Simulation summary

[r2SCAN+rVV10] NbSn2S5Se (P3m1): unit-cell volume = 200.4 Å³, number of atoms in the cell = 9
[r2SCAN meta-GGA] LuYBi2O6 (R3): unit-cell volume (hexagonal axes) = 467.1 Å³, number of atoms in the cell = 30
[DFT (PBE)] TlSbTe2 (P4/mmm): unit-cell volume = 124.7 Å³, number of formula units Z = 1
[SOGGA] Ga4NP2As (Cm, no. 8): unit-cell volume (Z = 2) = 287.2 Å³
[MS0] Sr2Bi2O2Te3 (C2/m, no. 12): unit-cell volume = 513.8 Å³, number of formula units Z = 2
[HSE06 hybrid DFT] Tl3InP2As2 (C2, no. 5): unit-cell volume (16 atoms) = 454.0 Å³, volume per atom = 28.38 Å³
[r2SCAN meta-GGA] GaSn2 (C2/m, no. 12): unit-cell volume = 148.6 Å³, number of formula units Z = 2
[DFT (PBEsol)] Nb4Co2Ag (Cmmm, no. 65): unit-cell volume = 211.8 Å³, number of formula units Z = 2
[PET-MAD-S 1.6 (machine-learned potential)] CdCN2 (C2/m, no. 12): unit-cell volume = 105.5 Å³, number of atoms in the cell = 8
[DFT (PBEsol)] Cs2CaH4 (I4/mmm, no. 139): unit-cell volume = 312.5 Å³, number of formula units Z = 2, volume per atom = 22.32 Å³
[r2SCAN meta-GGA] TlLaF6 (C2/m, no. 12): unit-cell volume (Z = 4) = 416.3 Å³, volume per atom = 13.01 Å³
[r2SCAN meta-GGA] Sc8SbTe3 (Pm, no. 6): unit-cell volume (Z = 3) = 857.9 Å³